First-principles data

Pd4Cu5Ge (space group P-1); DFT-r2SCAN; bulk modulus 169 GPa
HfScN2 (space group #194); DFT-PBEsol; bulk modulus 236 GPa
Cu4C4N4SeS3 (space group R3m); PET-OMat-S (machine-learned potential); bulk modulus 47 GPa
NdMg2Ag (space group Fm-3m); DFT-r2SCAN; bulk modulus 50 GPa
CaLaNi2 (space group Amm2); DFT-r2SCAN; bulk modulus 45 GPa
CuPt6Ir (space group #139); DFT-r2SCAN; bulk modulus 268 GPa
CuMgSc (space group #189); DFT-r2SCAN; bulk modulus 73 GPa
Ga9PdSc2 (space group #123); DFT-r2SCAN; bulk modulus 87 GPa
FeWCl6 (space group Pmma); r2SCAN+U+rVV10; bulk modulus 16 GPa
Au4MgLa2Ge3 (space group #115); DFT-r2SCAN; bulk modulus 93 GPa
Pd6Cu3Ag2 (space group R-3m); DFT-r2SCAN; bulk modulus 161 GPa
Sc2Hf5O13 (space group P-1); r2SCAN+rVV10; bulk modulus 228 GPa
Mn2SrF6 (space group #62); r2SCAN+U; bulk modulus 77 GPa
HT-lithium cobalt oxide, on the r2SCAN+U structure; RPA (remark: Reuss's bound; only a stand-in for this quantity); bulk modulus 149 GPa [experimental value: bulk modulus = 149 GPa]
BaPdSnBi (space group Cmcm); r2SCAN+rVV10; bulk modulus 57 GPa
ScZn2Al2 (space group I4/mmm); DFT-r2SCAN; bulk modulus 92 GPa
BiMg3Sb (space group #11); r2SCAN+rVV10; bulk modulus 28 GPa
ZnCuIrTi (space group #119); DFT-r2SCAN; bulk modulus 191 GPa
Ti3HfO (space group #221); DFT-PBEsol; bulk modulus 156 GPa
LiFeMoO4Cl (space group P21/m); r2SCAN+U; bulk modulus 58 GPa
Bi3Pt3O11 (space group Pn-3); DFT-r2SCAN; bulk modulus 161 GPa
TeSO5 (space group #2); r2SCAN+D4; bulk modulus 44 GPa
BeHg3Te4 (space group P-4m2); DFT-PBEsol; bulk modulus 46 GPa
PtCs2H4 (space group #136); DFT-r2SCAN; bulk modulus 14 GPa
PdPt4Au (space group P4/mmm); DFT-r2SCAN; bulk modulus 230 GPa
Sc8As4PS3 (space group #166); DFT-r2SCAN; bulk modulus 97 GPa
RhPdO4 (space group #14); DFT-r2SCAN; bulk modulus 217 GPa
AlPOTe2Se (space group P1); MACE-MPA-0 (machine-learned potential); bulk modulus 21 GPa
BiIn4Ag2SbSe4 (space group #21); DFT-PBEsol; bulk modulus 47 GPa
InSbTe2 (space group #166); r2SCAN+rVV10; bulk modulus 40 GPa
Bi3AuO6 (space group #10); DFT-r2SCAN; bulk modulus 90 GPa
Cu2AgAu3 (space group #123); DFT-PBEsol; bulk modulus 163 GPa